DFT results

According to B3PW91, Mg1 O6 Pt2 Zn1 [R3] has a unit cell volume (hexagonal axes) of 317.4 Å³ and a number of formula units Z of 3.
At the r2SCAN meta-GGA level, Cl9 Cu2 Na1 W2 [P-6] shows a unit cell volume (Z = 1) of 326.3 Å³.
At the BEEF-vdW level, S3 Sb2 Sc2 Se3 [Pm] shows a unit cell volume of 267.9 Å³, a number of atoms in the cell of 10 and a volume per atom of 26.79 Å³.
According to r2SCAN meta-GGA, MgZr2N3 [Pnma] has a unit cell volume of 277.7 Å³ and a number of atoms in the cell of 24.
According to DFT (PBE), C1 Mg8 Ni4 [Fd-3m] has a unit cell volume (Z = 8) of 1676 Å³.
According to r2SCAN meta-GGA, Cd1 Pb3 Se1 Te3 [Amm2] has a unit cell volume (16 atoms) of 516.2 Å³.
According to r2SCAN+U, Ca1 Mn2 O12 Si4 [P1] has a unit cell volume of 431.3 Å³, a number of atoms in the cell of 38 and a volume per atom of 11.35 Å³.
According to DFT-LDA, Mn1 Zn3 [Pm-3m] has a unit cell volume of 48.82 Å³, a number of atoms in the cell of 4 and a volume per atom of 12.21 Å³.